r2SCAN+rVV10 gives Li4IrH4 (space group I4/m) a width of the transparency window above the lowest plasmon of 0.67 eV, a width of the energy window where the principal components of Re ε differ in sign of 0.67 eV, a C*ab of 19, a lightness index L* of 62, a CIELAB a* of -7 and a CIE b* of 17.

r2SCAN predicts that half-Heusler MgPdSb (space group F-43m) has a width of the transparency window above the lowest plasmon of 0.30 eV, a width of the energy window where the principal components of Re ε differ in sign of 0.00 eV, a C*ab of 57, a lightness index L* of 50, a CIELAB a* of 56 and a CIE b* of -14.

r2SCAN+rVV10 gives Li2PdCl5 (space group C2/m) a width of the transparency window above the lowest plasmon of 4.19 eV, a width of the energy window where the principal components of Re ε differ in sign of 2.02 eV, a C*ab of 12, a lightness index L* of 64, a CIELAB a* of -4 and a CIE b* of 12.

r2SCAN+rVV10 predicts that hexagonal RbYI3 (space group P6322) has a width of the transparency window above the lowest plasmon of 3.21 eV, a width of the energy window where the principal components of Re ε differ in sign of 1.13 eV, a C*ab of 4, a lightness index L* of 33, a CIELAB a* of 2 and a CIE b* of -3.

r2SCAN predicts that hexagonal AcAu2 (space group P6/mmm) has a width of the transparency window above the lowest plasmon of 0.00 eV, a width of the energy window where the principal components of Re ε differ in sign of 0.00 eV, a C*ab of 16, a lightness index L* of 88, a CIELAB a* of -4 and a CIE b* of 16.

r2SCAN gives trigonal Ag2IrBr6 (space group P-31m) a width of the transparency window above the lowest plasmon of 0.00 eV, a width of the energy window where the principal components of Re ε differ in sign of 0.00 eV, a C*ab of 4, a lightness index L* of 46, a CIELAB a* of -4 and a CIE b* of 0.00.

r2SCAN+rVV10 predicts that tetragonal LiSrPo3 (space group P4/nmm) has a width of the transparency window above the lowest plasmon of 0.07 eV, a width of the energy window where the principal components of Re ε differ in sign of 2.31 eV, a C*ab of 46, a lightness index L* of 83, a CIELAB a* of -9 and a CIE b* of 45.

r2SCAN+rVV10 predicts that tetragonal BeSbBr4 (space group P-42c) has a width of the transparency window above the lowest plasmon of 1.32 eV, a width of the energy window where the principal components of Re ε differ in sign of 1.77 eV, a C*ab of 25, a lightness index L* of 52, a CIELAB a* of 24 and a CIE b* of 6.